First-principles data

Within PET-OMAD-S (machine-learned potential), MgN2Si (space group #156) is found to have a cell volume V (Z = 1) of 43.56 Å³.
Within r2SCAN, LuW4N (space group I4/mmm) is found to have a cell volume V (36 atoms) of 540.0 Å³.
Ca4CdNi4 (space group #12) was studied in HSE06, where its cell volume V (Z = 2) equals 384.0 Å³.
AsGa3NP (space group #156) was studied in rev-vdW-DF2, where its cell volume V (Z = 1) equals 110.0 Å³.
Within r2SCAN+rVV10, Bi3S6Y (space group #11) is found to have a cell volume V of 501.0 Å³ and a number of atoms in the cell of 20.
Se5Sn4Zn (space group #79) was studied in PBEsol, where its cell volume V equals 503.6 Å³ and its number of atoms in the cell equals 20.
Within PET-MAD-S 1.6 (machine-learned potential), AuCu3Sn4 (space group #164) is found to have a cell volume V of 157.6 Å³, a number of formula units Z of 1 and a volume per atom of 19.70 Å³.
Within HSEsol, SrSO4 (space group P21/c) is found to have a cell volume V of 311.5 Å³ and a number of atoms in the cell of 24.